amorphous Fe74B13Co7Nb6 | DFT-r2SCAN (remark: a learned potential made the glass) | harmonic cV at 100 K: 0.226 J/(g K) | harmonic cV at 150 K: 0.317 J/(g K) | harmonic cV at 200 K: 0.369 J/(g K) | harmonic cV at 250 K: 0.400 J/(g K) | harmonic cV at room temperature: 0.420 J/(g K) | harmonic cV at 400 K: 0.442 J/(g K)
glassy Si-N-H (22 at.% N and 8 at.% H, balance Si, mass density 2.144 g cm⁻³) | r2SCAN+rVV10 (remark: a learned potential made the glass) | harmonic cV at 500 K: 0.923 J/(g K) | harmonic cV at 600 K: 0.963 J/(g K)
amorphous C55Si33N12 at 2.682 g/cm³ | r2SCAN+rVV10 (remark: a learned potential made the glass) | harmonic cV at 500 K: 1.06 J/(g K) | harmonic cV at 600 K: 1.14 J/(g K)
glassy Ta₀.₈Ti₀.₁₃Si₀.₀₇O₂.₄ | r2SCAN+rVV10 (remark: a learned potential made the glass) | harmonic cV at 500 K: 0.386 J/(g K) | harmonic cV at 600 K: 0.401 J/(g K)
amorphous Bi46W40Te14 oxide | r2SCAN+rVV10 (remark: a learned potential made the glass) | harmonic cV at 500 K: 0.318 J/(g K) | harmonic cV at 600 K: 0.328 J/(g K)
glassy In₀.₆₄Sn₀.₁₈Zn₀.₁₃Si₀.₀₅O₁.₅₅ | r2SCAN+rVV10 (remark: a learned potential made the glass) | harmonic cV at 500 K: 0.443 J/(g K) | harmonic cV at 600 K: 0.457 J/(g K)
glassy Al₀.₆₂Hf₀.₂₄Mg₀.₁₄O₁.₅₅ | r2SCAN+rVV10 (remark: a learned potential made the glass) | harmonic cV at 100 K: 0.163 J/(g K) | harmonic cV at 150 K: 0.271 J/(g K) | harmonic cV at 200 K: 0.365 J/(g K) | harmonic cV at 250 K: 0.439 J/(g K) | harmonic cV at room temperature: 0.497 J/(g K) | harmonic cV at 400 K: 0.574 J/(g K)
glassy Hf₀.₅Lu₀.₅O₁.₇₅ | r2SCAN+rVV10 (remark: a learned potential made the glass) | harmonic cV at 500 K: 0.303 J/(g K) | harmonic cV at 600 K: 0.312 J/(g K)
glassy As₀.₂₃Te₀.₇₇ | r2SCAN+rVV10 (remark: a learned potential made the glass) | harmonic cV at 500 K: 0.214 J/(g K) | harmonic cV at 600 K: 0.214 J/(g K)
amorphous Hf80Ta15Zr5 oxide | r2SCAN+rVV10 (remark: a learned potential made the glass) | harmonic cV at 500 K: 0.328 J/(g K) | harmonic cV at 600 K: 0.339 J/(g K)
glassy Si-H-N (27 at.% H and 9 at.% N, balance Si, mass density 2.388 g cm⁻³) | r2SCAN+rVV10 (remark: a learned potential made the glass) | harmonic cV at 100 K: 0.297 J/(g K) | harmonic cV at 150 K: 0.468 J/(g K) | harmonic cV at 200 K: 0.611 J/(g K) | harmonic cV at 250 K: 0.724 J/(g K) | harmonic cV at room temperature: 0.811 J/(g K) | harmonic cV at 400 K: 0.930 J/(g K)
glassy Ge₀.₃₅Te₀.₁₇Se₀.₄₈ | r2SCAN+rVV10 (remark: a learned potential made the glass) | harmonic cV at 500 K: 0.288 J/(g K) | harmonic cV at 600 K: 0.290 J/(g K)
melt-quenched amorphous Zr₀.₅₁Ta₀.₁₉Cu₀.₁P₀.₂ | DFT-r2SCAN (remark: a learned potential made the glass) | harmonic cV at 100 K: 0.168 J/(g K) | harmonic cV at 150 K: 0.210 J/(g K) | harmonic cV at 200 K: 0.231 J/(g K) | harmonic cV at 250 K: 0.243 J/(g K) | harmonic cV at room temperature: 0.250 J/(g K) | harmonic cV at 400 K: 0.257 J/(g K)
amorphous Si58Ca16Ti15Al11 oxide | r2SCAN+rVV10 (remark: a learned potential made the glass) | harmonic cV at 500 K: 0.923 J/(g K) | harmonic cV at 600 K: 0.975 J/(g K)
amorphous Al53Hf29Si18 oxide | r2SCAN+rVV10 (remark: a learned potential made the glass) | harmonic cV at 500 K: 0.582 J/(g K) | harmonic cV at 600 K: 0.611 J/(g K)
amorphous Ge58Si42 oxide | r2SCAN+rVV10 (remark: a learned potential made the glass) | harmonic cV at 100 K: 0.234 J/(g K) | harmonic cV at 150 K: 0.346 J/(g K) | harmonic cV at 200 K: 0.436 J/(g K) | harmonic cV at 250 K: 0.509 J/(g K) | harmonic cV at room temperature: 0.569 J/(g K) | harmonic cV at 400 K: 0.658 J/(g K)